PBEsol run on Si2Ge3C (space group Imm2) finished: frequency of the lowest Γ-point optical mode (negative values denote imaginary frequencies) = 88.72 1/cm
r²SCAN run on rhombohedral Co3La2Ge (space group R-3m), on the lattice of La2Rh3Ge finished: frequency of the lowest Γ-point optical mode (negative values denote imaginary frequencies) = -48.34 1/cm
r²SCAN run on monoclinic Ta6O (space group C2/m), at 20 GPa finished: frequency of the lowest Γ-point optical mode (negative values denote imaginary frequencies) = 103.8 1/cm
r²SCAN run on Ba4Cu2Sb3P (space group Cm) finished: frequency of the lowest Γ-point optical mode (negative values denote imaginary frequencies) = 55.01 1/cm
r2SCAN+D3(BJ) run on rhombohedral Pt2RbSe3 (space group R-3m) finished: frequency of the lowest Γ-point optical mode (negative values denote imaginary frequencies) = 44.39 1/cm
SevenNet-0 (machine-learned potential) run on tetragonal MgBa2Se2I2 (space group I4/mmm) finished: frequency of the lowest Γ-point optical mode (negative values denote imaginary frequencies) = 34.26 1/cm
PET-OMat-S (machine-learned potential) run on cubic ZnCo2V (space group Fm-3m) finished: frequency of the lowest Γ-point optical mode (negative values denote imaginary frequencies) = 214.9 1/cm
HSE06 run on tetragonal PtLaNAs (space group P4/nmm) finished: frequency of the lowest Γ-point optical mode (negative values denote imaginary frequencies) = 20.24 1/cm
vdW-DF-C09 run on trigonal MgRbSbI6 (space group P312), at 8 GPa finished: frequency of the lowest Γ-point optical mode (negative values denote imaginary frequencies) = -51.20 1/cm
SevenNet-0 (machine-learned potential) run on hexagonal Zr2Ta (space group P6/mmm) finished: frequency of the lowest Γ-point optical mode (negative values denote imaginary frequencies) = -72.00 1/cm
r²SCAN run on orthorhombic NaLaSrSSe2 (space group Cmcm) finished: frequency of the lowest Γ-point optical mode (negative values denote imaginary frequencies) = 32.91 1/cm
r2SCAN+D3(BJ) run on ZrSe2I2 (space group C2/m), +1% biaxial strain in the (001) plane finished: frequency of the lowest Γ-point optical mode (negative values denote imaginary frequencies) = 44.00 1/cm